La4As3S [Cmmm]
functional: phonons alone in PBEsol, at 300 K
mean free path of electrons at 300 K: 12.0 nm

V2AlC MAX phase [P63/mmc]
functional: phonons alone in PBEsol, at 300 K
mean free path of electrons at 300 K: 8.1 nm

orthorhombic CuTi2Si4 [#63]
functional: phonons alone in r²SCAN, at 300 K
mean free path of electrons at 300 K: 9.0 nm